1. barium antimonate (BaSb$_{2}$O$_{6}$) in Pbam, no. 55: HSE06 conventional cell volume 244.9 Å³, number of atoms in the cell 18
2. C6H4AgN3O3 in P-1: r2SCAN+rVV10 conventional cell volume 326.4 Å³, number of formula units Z 2